Crystal & Space group & Method & Result \\
\hline
NASICON-type NaTi$_2$(AsO$_4$)$_3$ & - & r²SCAN with independent particles and HSE06's gap, at 589 nm & birefringence at 589 nm, if that lies below the direct gap 0.001; refractive index at 589 nm, if that lies below the direct gap 1.88 \\
Li$_2$CaTeI$_2$ & No. 139 & r²SCAN+rVV10 with independent particles and HSE06's gap, at 589 nm & birefringence at 589 nm, if that lies below the direct gap 0.075; refractive index at 589 nm, if that lies below the direct gap 2.23 \\
KSbBr$_4$ & No. 15 & r²SCAN+rVV10 with independent particles and HSE06's gap, at 589 nm & birefringence at 589 nm, if that lies below the direct gap 0.117; refractive index at 589 nm, if that lies below the direct gap 2.21 \\
Sr$_4$Al$_6$O$_{11}$Te & No. 8 & r²SCAN with independent particles and HSE06's gap, at 589 nm & birefringence at 589 nm, if that lies below the direct gap 0.025; refractive index at 589 nm, if that lies below the direct gap 1.84 \\
wurtzite ZnO & P63mc & r²SCAN+rVV10 with independent particles and HSE06's gap, at 589 nm & birefringence at 589 nm, if that lies below the direct gap 0.003; refractive index at 589 nm, if that lies below the direct gap 2.05 \\
Li$_2$TcN$_3$ & No. 36 & r²SCAN with independent particles and HSE06's gap, at 589 nm & birefringence at 589 nm, if that lies below the direct gap 0.207; refractive index at 589 nm, if that lies below the direct gap 2.87 \\
Na$_{14}$F$_{13}$ & No. 225 & r²SCAN with independent particles and HSE06's gap, at 589 nm & birefringence at 589 nm, if that lies below the direct gap 0.000 \\
Mg2P2Se6 & R-3 & r²SCAN+rVV10 with independent particles and HSE06's gap, at 589 nm & birefringence at 589 nm, if that lies below the direct gap 0.414; refractive index at 589 nm, if that lies below the direct gap 2.68 \\